1. Ce(H2PO2)3·H2O (P-1): r2SCAN+rVV10 average Bader volume per Ce atom 16.9 Å3, average Bader volume per H atom 8.2 Å3, average Bader volume per P atom 4.8 Å3, average Bader volume per O atom 16.6 Å3
2. LaTiTaO6 (C2): DFT (r2SCAN) average Bader volume per La atom 18.5 Å3, average Bader volume per Ti atom 6.9 Å3, average Bader volume per Ta atom 9.1 Å3, average Bader volume per O atom 14.1 Å3
3. Na2YScTe4 (P2/m): r2SCAN+rVV10 average Bader volume per Na atom 10.0 Å3, average Bader volume per Y atom 16.1 Å3, average Bader volume per Sc atom 12.1 Å3, average Bader volume per Te atom 47.6 Å3
4. YHf2In4 (#139): DFT (r2SCAN) average Bader volume per Y atom 18.3 Å3, average Bader volume per Hf atom 18.5 Å3, average Bader volume per In atom 27.3 Å3
5. Mg3CoAl3Si2 (#189): DFT (r2SCAN) average Bader volume per Mg atom 5.9 Å3, average Bader volume per Co atom 30.6 Å3, average Bader volume per Al atom 10.4 Å3, average Bader volume per Si atom 33.5 Å3
6. MgZrMn2Ge2 (#99): DFT (r2SCAN) average Bader volume per Mg atom 6.2 Å3, average Bader volume per Zr atom 16.1 Å3, average Bader volume per Mn atom 14.0 Å3, average Bader volume per Ge atom 26.7 Å3
7. AuBiSb (#198): r2SCAN+rVV10 average Bader volume per Au atom 24.5 Å3, average Bader volume per Bi atom 27.8 Å3, average Bader volume per Sb atom 26.8 Å3
8. Rb2Sr2NpS6 (#12): r2SCAN+rVV10 average Bader volume per Rb atom 29.1 Å3, average Bader volume per Sr atom 19.1 Å3, average Bader volume per Np atom 17.3 Å3, average Bader volume per S atom 35.4 Å3
9. Mn2CoRh (#44): DFT (r2SCAN) average Bader volume per Mn atom 11.3 Å3, average Bader volume per Co atom 12.6 Å3, average Bader volume per Rh atom 17.5 Å3
10. Ba2MnZn2As2O2 (#139): DFT (r2SCAN) average Bader volume per Ba atom 23.8 Å3, average Bader volume per Mn atom 11.9 Å3, average Bader volume per Zn atom 14.7 Å3, average Bader volume per As atom 28.5 Å3, average Bader volume per O atom 13.9 Å3
11. Ba2CuAg (Pmc21): DFT (r2SCAN) average Bader volume per Ba atom 34.1 Å3, average Bader volume per Cu atom 32.0 Å3, average Bader volume per Ag atom 36.3 Å3
12. five-layer Aurivillius Ca2Bi4Ti5O18: DFT (r2SCAN) average Bader volume per Ca atom 11.4 Å3, average Bader volume per Bi atom 17.9 Å3, average Bader volume per Ti atom 7.0 Å3, average Bader volume per O atom 12.8 Å3